[r²SCAN] ordered Cs₀.₂Rb₀.₈F [C2/m]: convex hull distance ΔE_hull = 5 meV per atom, atomization energy per atom = 3.67 eV atom⁻¹, density = 4.06 g/cc
[r²SCAN with HSE06 band edges] Al₄SiO₈ [C2/m], interstitial Si: ZPL energy for hole capture by the -1 charge state = 5.85 eV, relaxation energy for hole capture in charge state -1 = 1.49 eV, average vibrational quantum for hole capture by a center of charge -1 = 74 meV, lower-bound Huang-Rhys factor for capture of a hole by the defect with charge -1 = 20.2, classical hole capture barrier from the configuration coordinate diagram (initial charge -1) = 3.18 eV, luminescence band maximum for radiative capture of a hole by the defect with charge -1 = 4.36 eV
[r²SCAN+rVV10] ordered Ga₀.₇₅Al₀.₂₅Se [P6₃mc], temperature: 600 K: median group velocity of heat-carrying phonons along the direction of lowest thermal conductivity = 1.2 km s⁻¹, median relaxation time of heat-carrying phonons along the lowest-κ direction = 39 ps
[PBE0] LaZrTaO₆ [P312] (remark: without LO-TO splitting): highest phonon wavenumber at q = 0 (without LO–TO splitting) = 752 1/cm
[r²SCAN+rVV10 with HSE06 band edges] Im-3m W(110) on Pnma YAlO3(001) (remark: this method failed a lab check: a barrier's change between two metals on one substrate): Schottky barrier to the conduction band = 3.10 eV, Schottky barrier to the valence band = 4.25 eV
[LDA] BaHOI [P6₃mc], external pressure of 1.5 GPa: average ε∞ = 3.561, polarization-averaged long-wavelength refractive index = 1.887, ne − no = 0.023
[MACE-MPA-0 (machine-learned potential)] SrCaY2Au4Zn4 [C2/m], +2.4% biaxial strain in the (001) plane (remark: without LO-TO splitting): highest phonon wavenumber at q = 0 (without LO–TO splitting) = 156 1/cm
[HISS] CaSn₂Se₃ [C2/m], (010) surface plane, 19.0 Å slab: calculated minimum vertical band gap = 0.822 eV
[r²SCAN] ZrNiP [P6̄m2]: ħω_p (intraband, unscreened) = 4.40 eV, ħω of the lowest plasmon = 19.55 eV, αs (opaque sample) = 53 %, visible light transmittance of a 10 nm film = 30 %, width of the photon-energy range with hyperbolic dispersion = 0.00 eV, mean ε2 over 800–2500 nm (interband only, no Drude term) = 12
[r²SCAN] Ir₃CuAl₆ [P3m1], (0001) in-plane biaxial strain of +2%: density of states within about 0.2 eV of the Fermi energy = 0.414 states/eV per atom, mean in-plane stress (negative in compression) = 5.752 GPa
[r²SCAN with HSE06 band edges] Na2CaZrSi2O7F2 [P21/c], N on O's site, site 4e at 0.13 0.65 0.84, in the growth that favours it most: formation energy at the VBM for charge state +1 = 0.93 eV, formation energy at the VBM for charge state 0 = 2.27 eV, formation energy at the VBM for charge state -1 = 4.76 eV
[r²SCAN+rVV10] Be5Te4Se [R3m]: net magnetic moment μ = 0.0 μ_B/atom
[r²SCAN+U+rVV10] Cs₃CuMn₂Cl₉ [C2/m]: electron band mass = 0.85 m₀
[r²SCAN] Y₄Zr₃O₁₂ [P1̄], temperature: 600 K: median mean free path of heat carriers = 24 nm, median group velocity vg of the heat carriers = 3.6 km s⁻¹, median heat-carrier lifetime = 4.7 ps
[r²SCAN+U] La₂NiPt₀.₇₅Ti₀.₂₅O₆ [P2₁/c], chemically disordered alloy: mixing enthalpy ΔH_mix = -0.2 meV per atom, regular-solution coefficient of the mixing energy = -0.012 eV per shared site, net spin magnetic moment per atom = 0.00 μ_B/atom, density = 7.91 g/cc, V/V_Vegard − 1 = 0.0 %
[HSE06] Tl₂ZnSnF₆ [R3̄]: calculated direct band gap = 3.74 eV, bandgap calculated with spin–orbit coupling (SOC) = 3.53 eV, calculated lowest direct energy gap with spin–orbit effects = 3.57 eV
[r²SCAN] TaIrGa [P6̄m2]: average Bader volume of Ta = 13.5 Å^3, average Bader volume of Ir = 19.6 Å^3, average Bader volume of Ga = 12.9 Å^3
[r²SCAN] Mg₂RhSi₂ [C2/m]: C11 = 174 GPa, C12 = 64.0 GPa, C13 = 73.4 GPa, C22 = 172 GPa, C23 = 70.5 GPa, C33 = 164 GPa
[r²SCAN] LaSc₈ [I4/mmm]: average Bader volume of La = 34.1 Å^3, average Bader volume of Sc = 25.2 Å^3
[r²SCAN] Mg2RhZn3 [R-3m]: occupation n_4d per Rh atom = 8.9, occupied Rh 4d band centre relative to EF = -2.38 eV, occupation n_3d per Zn atom = 10, occupied Zn 3d band centre relative to EF = -7.57 eV
[r²SCAN+rVV10] C₄H₉NO₂ [C2/c]: m*_DOS (electrons) = 10 m₀, Nc at 300 K = 8.5e+20 per cm³, energy difference between the first and second conduction bands = 0.00 eV, mh* = 4.6 m₀, effective hole mass for density of states calculations = 6.6 m₀, Nv at 300 K = 4.3e+20 per cm³
[HSE12s] Ti₂GaN MAX phase, substitutional Cr impurity at the Ga site, 1 out of 8: density of states within about 0.4 eV of the Fermi energy = 0.317 states/eV per atom, spin polarization near the Fermi level = -2.58 %, net spin magnetization integrated over the cell = 3.163 μB, max. atomic spin moment ms = 3.976 μB
[r²SCAN] amorphous HfAl2O5, Ce on Al's site, mean over sites, Fermi level at the valence band's top, against fcc Ce and fcc Al (remark: the same calculation in HSE06 failed its lab check; a learned potential made the glass; a lower structure may be missing): formation energy of the defect with charge 0 = 0.47 eV, formation energy of the defect with charge -1 = 4.55 eV
[r²SCAN+U+rVV10] Ni₂Ge(BO₃)₂ [R3̄]: linear pressure coefficient of Eg = -37.4 meV/GPa, calculated derivative of the band gap with respect to ln V = 5.01 eV, calculated volume deformation potential of the minimum direct band gap = 5.19 eV, log-log slope of magnetic moment versus volume = 0.06, K = 134 GPa
[G0W0 with spin-orbit coupling] calcium perrhenate (CaRe₂O₈) [P2₁3]: calculated E_gap = 7.8 eV
[r²SCAN+U shifted to the HSE06 gap] Ba4YU3O12 [C2/m]: calculated energy difference ΔE (absorption onset minus band gap) = 0.04 eV, direct absorption onset at α = 10 μm⁻¹ = 2.26 eV, α_direct at λ = 589 nm = 0.00 per μm, η_max of an ideal 0.5 μm thick solar cell (direct transitions only) = 18.9 %
[r²SCAN] Pt₂AgZn₆ [C2/m]: absorption cross section per particle volume (C_abs/V) for a small sphere immersed in water, 400 to 700 nm = 20 μm²/μm³, absorption cross section per particle volume (C_abs/V) for a small sphere immersed in water, 700 to 1350 nm = 3.4 μm²/μm³
[r²SCAN] HoTaO4 [C2/c]: valence-band hole effective mass at an angle of 14° to the reciprocal axis c* = 1.2 m₀, hole effective mass at 14° from the a axis = 3.1 m₀, hole effective mass along [010] = 6.5 m₀
[PBE+D3] triiron silicide (Fe₃Si) [Fm3̄m]: C33 = 302 GPa, C44 = 162 GPa, C66 = 162 GPa [experimental value: C44 = 135 GPa (single crystal, 293 K, ultrasonic)]
[r²SCAN] Mg₂ZnO₃ [Cc]: Fröhlich coupling constant α for electrons = 1.18, Eb (electron polaron) = 96 meV, electron effective mass including polaronic renormalisation = 0.41 m₀, average LO phonon energy = 80 meV
[r²SCAN+rVV10 with HSE06 band edges] hexagonal CdS(112̄0) grown on CuInS₂(101) (remark: this method missed its lab check): valence band offset of CdS with respect to CuInS₂ = -0.90 eV, conduction band offset of CdS with respect to CuInS₂ = 0.10 eV [experimental value: the interface of CdS with CuInS2: valence band offset = 0.6 eV (in size, core-level XPS)]
[r²SCAN] MgSnSe₂ [R3̄m], external pressure of 2 GPa: lowest ω_opt(Γ) (< 0 if imaginary) = 53.30 1/cm